Calculated properties

Within HSE06, the silver manganese chloride Ag2MnCl5 (space group P1) is found to have a formation enthalpy of -0.9 eV/atom. intermetallic MgCu3 (space group I4/mmm) was studied in r2SCAN, where its cell volume per atom equals 13 Å³/atom. Ca2FeCu2ZnAs4 (space group P3m1) was studied in r2SCAN, where its cell volume per atom equals 20 Å³/atom. the cadmium telluride CdTe3 (space group I4/mcm) was studied in r2SCAN+rVV10, where its formation enthalpy equals -0.2 eV/atom. Within r2SCAN, intermetallic Pt2AuZn4(001) (space group Cmmm) (outermost layer AuZn2, subsurface Pt2Zn2 and, on the other side, outermost layer Pt2Zn2, subsurface AuZn2) is found to have a mean E_surf of 1.09 J m⁻² and an average of the principal surface stresses (mean of both faces, tension positive) of 2.5 N/m. A Mg(Y) center in YSeF (space group P2_1/m) (site 2e at 0.54 0.25 0.37, in the growth that favours it most) was studied in r2SCAN with HSE06 band edges (remark: further charges may be stable), where its formation energy ΔEf with the Fermi level at the center of the bandgap equals 0.32 eV. NaLiCO3 (space group P-62m) was studied in r2SCAN (remark: with most of the surface rearranged), where its Wulff shape elongation equals 1, its flatness of the equilibrium crystal shape equals 1.87, its weighted surface energy of the Wulff shape equals 0.49 J m⁻² and its E_f of a 5 nm nanoparticle equals -1.895 eV/atom. Mg7Sn (space group Fm-3m) was studied in HSE06, where its theoretical bandgap equals 0.0 eV. Boron diffusing interstitially in polar orthorhombic HfO2 (1- charge state) was studied in HSE06, where its migration energy along [1 0 0] equals 1.36 eV. Within r2SCAN, Sr2Ca2As2S (space group I4/mmm) is found to have a minimum optical phonon frequency ω_min at the Γ point (imaginary modes negative) of -28.44 cm⁻¹. Within PBEsol, CaIn2Se4 (space group I422) is found to have a theoretical bandgap of 1.4 eV. Within r2SCAN, the calcium protactinium fluoride CaPa2F11 (space group Ibam) is found to have a D(EF) of 0.57 per eV per atom. Within r2SCAN, intermetallic Li2IrGa (space group F-43m) is found to have an Ir 5d projected DOS at the Fermi level (states/eV per Ir atom) of 0.43, a Ga 4s projected DOS at the Fermi level (states/eV per Ga atom) of 0.053 and a Ga 4p projected DOS at the Fermi level (states/eV per Ga atom) of 0.38. intermetallic VNi6Sn (space group P4/mmm) was studied in r2SCAN, where its shear modulus equals 93.0 GPa, its modulus of elasticity in tension equals 243 GPa, its Poisson ratio equals 0.31, its mass per unit volume equals 9.25 g/cc, its bulk modulus under hydrostatic loading equals 208 GPa and its universal elastic anisotropy index equals 0.46. intermetallic Pd5Sn (space group Cmme) was studied in r2SCAN, where its imaginary part of the interband dielectric function at 3 eV equals 9.9 and its imaginary part of the interband dielectric function at 5 eV equals 5.8. Within r2SCAN+rVV10, Na3Sc3TeSe8 (space group R-3m) is found to have an average QTAIM charge of Na of 0.86 e, an average QTAIM charge of Sc of 1.81 e, an average QTAIM charge of Te of 0.95 e and an average QTAIM charge of Se of -1.12 e. the hafnium indium nitride Hf6In2N (space group Fm-3m) was studied in r2SCAN, where its Hf 5d projected DOS at the Fermi level (states/eV per Hf atom) equals 1.33, its In 5s projected DOS at the Fermi level (states/eV per In atom) equals 0.004, its In 5p projected DOS at the Fermi level (states/eV per In atom) equals 0.14 and its N 2p projected DOS at the Fermi level (states/eV per N atom) equals 0.21. Within HSE06, TlV2SbO8 (space group Pnma) is found to have a theoretical min. direct gap of 4.36 eV, a mass per unit volume of 4.94 g/cc and an E_compound − E_competing phases of -33 meV atom⁻¹. Within r2SCAN, Li2GeO3 (space group Cmc21) is found to have a largest ωLO among the polar modes of 903 cm⁻¹. Fm-3m LuN (100) on C2/m Lu2Si2O7 (110) was studied in r2SCAN+rVV10, where its work of separation equals 1.51 J m⁻², its minimum interfacial distance equals 2.21 angstrom and its interface dipole equals -0.559 eV. intermetallic CaTiIr2 (space group P4/mmm) was studied in HSE06 (remark: doubtful), where its mean Fermi speed equals 6.831 10⁵ m/s. Within r2SCAN, MnAuAl (space group P63/mmc) is found to have a Mn 3d projected DOS at the Fermi level (states/eV per Mn atom) of 0.35, an Au 5d projected DOS at the Fermi level (states/eV per Au atom) of 0.060 and an Al 3p projected DOS at the Fermi level (states/eV per Al atom) of 0.22. Within r2SCAN with HSE06 band edges, interstitial H in NaZnP (space group P4/nmm) (in the growth that favours it most) is found to have a formation energy ΔEf with the Fermi level at the center of the bandgap of 1.91 eV. ordered Ba0.5Sr0.5Ga (space group P4/mmm) was studied in r2SCAN, where its D(EF) equals 0.54 per eV per atom. the zirconium silicide ZrSi2 (space group Pnma) was studied in r2SCAN, where its ωp (E ∥ a) equals 2.6 eV, its plasma frequency along the b axis equals 2.5 eV and its ωp (E ∥ c) equals 2.1 eV. Within r2SCAN+rVV10, Ca3SbP (space group R3c) is found to have a cell volume per atom of 31 Å³/atom. the yttrium indium sulfide YInS2 (space group R3m) was studied in PBEsol, where its minimum optical phonon frequency ω_min at the Γ point (imaginary modes negative) equals 45.44 cm⁻¹. Rb2LuSi4O10F (space group P2_1/m) was studied in r2SCAN, where its formation enthalpy equals -3.1 eV/atom. PrBi2O4Br (space group P4/mmm) was studied in r2SCAN, where its root mean square atomic displacement (Br, ∥ c, 298 K) equals 0.133 angstrom and its √⟨u_⊥c²⟩ of Br at 298 K equals 0.129 angstrom. Within r2SCAN+rVV10, TaTeSe (space group P2_1/m) is found to have a D(EF) of 0.52 per eV per atom. NaBe2(BO3)F2 (space group C2) was studied in r2SCAN shifted to the HSE06 gap, where its long-wavelength index of refraction equals 1.45, its electronic contribution to the dielectric constant equals 2.10, its real refractive index (589 nm) equals 1.46, its zero-frequency electronic birefringence Δn(0) equals 0.053, its birefringence Δn at 589 nm equals 0.055 and its Abbe no. equals 97. intermetallic Ti4PdZn5 (space group P4/mmm) was studied in r2SCAN (remark: metallic, and in good metals electrons carry most of the heat), where its B/G ratio equals 2.72, its longitudinal elastic wave velocity (vl) equals 5.19 km/s, its sound velocity vT (shear mode) equals 2.58 km/s, its Debye velocity equals 2.89 km/s, its Debye temperature θD equals 348 K and its minimum lattice thermal conductivity equals 0.94 W m-1 K-1.